Computed values

Within r2SCAN, the (100) surface of Sr3AlO4F (I4/mcm) (ending in Sr over 2 O) is found to have a shift of the outer Sr atoms toward the vacuum, relative to the slab midplane of -0.01 Å.

Within r2SCAN, a (101)-oriented surface of ThPS (P4/nmm) (terminated by S over P) is found to have a shift of the outer S atoms toward the vacuum, relative to the slab midplane of -0.08 Å.

A (221)-oriented surface of Mg₄VN₄ (P1̄) (terminated by N over MgVN) was studied in r2SCAN, where its shift of the outer N atoms toward the vacuum, relative to the slab midplane equals -0.35 Å.

The (103) surface of SmMnSi (P4/nmm) (ending in Si over Sm, Mn and Si) was studied in r2SCAN, where its shift of the outer Si atoms toward the vacuum, relative to the slab midplane equals -0.19 Å.

A (112̄0)-oriented surface of CdZnTe₂ (P3m1) (terminated by CdZnTe₂ over CdZnTe₂) was studied in r2SCAN+rVV10, where its shift of the outer Cd atoms toward the vacuum, relative to the slab midplane equals -0.48 Å and its shift of the outer Zn atoms toward the vacuum, relative to the slab midplane equals -0.67 Å.

A (210)-oriented surface of ZrCuGe (Pnma) (terminated by Ge over Zr) was studied in r2SCAN, where its shift of the outer Ge atoms toward the vacuum, relative to the slab midplane equals 0.01 Å.

A (001)-oriented surface of Mn₃Sn₂ (Pnma) (terminated by Sn over Mn) was studied in r2SCAN, where its shift of the outer Sn atoms toward the vacuum, relative to the slab midplane equals -0.02 Å.

A (001)-oriented surface of Sr₂PtIn₂ (C2/m) (terminated by In over Sr) was studied in r2SCAN, where its shift of the outer In atoms toward the vacuum, relative to the slab midplane equals -0.22 Å.

Within r2SCAN, a (112̄0)-oriented surface of MgCr₆P₄ (P6̄m2) (terminated by P over 2 Cr) is found to have a shift of the outer P atoms toward the vacuum, relative to the slab midplane of 0.03 Å.

Within r2SCAN, a (101̄0)-oriented surface of BaPd₃Sn₂ (P6mm) (terminated by a half-occupied layer of BaPd over Sn) is found to have a shift of the outer Pd atoms toward the vacuum, relative to the slab midplane of -0.34 Å and a shift of the outer Ba atoms toward the vacuum, relative to the slab midplane of -0.14 Å.

Within r2SCAN+rVV10, a (111)-oriented surface of antifluorite rubidium oxide (Fm3̄m) (terminated by Rb over O) (remark: The ionisation energy lies outside the usual range, so it may be wrong) is found to have a shift of the outer Rb atoms toward the vacuum, relative to the slab midplane of 0.11 Å.

Within r2SCAN, a (001)-oriented surface of Ba₆Si₂O (P2₁/c) (terminated by a half-occupied layer of O over 2 Ba) is found to have a shift of the outer O atoms toward the vacuum, relative to the slab midplane of -0.61 Å.

The (10-11) surface of LaZnAsO (R-3m) (ending in Zn over As and O) was studied in r2SCAN, where its shift of the outer Zn atoms toward the vacuum, relative to the slab midplane equals -1.30 Å.

Within r2SCAN, a (100)-oriented surface of Sc₄RuPt₃ (P4/mmm) (terminated by a half-occupied layer of Sc over RuPt₃) is found to have a shift of the outer Sc atoms toward the vacuum, relative to the slab midplane of -0.23 Å.

Within r2SCAN+rVV10, a (010)-oriented surface of C₂₈H₂₂CuN₈O₆ (P1̄) (terminated by H over O (out of CHO), H, a half-occupied layer of H, H, 2 N, C, CH (out of CHO) and O) is found to have a shift of the outer H atoms toward the vacuum, relative to the slab midplane of 0.03 Å.

Within r2SCAN, a (010)-oriented surface of orthorhombic copper germanium selenide (terminated by CuSe over GeSe) is found to have a shift of the outer Cu atoms toward the vacuum, relative to the slab midplane of -0.54 Å and a shift of the outer Se atoms toward the vacuum, relative to the slab midplane of 0.05 Å.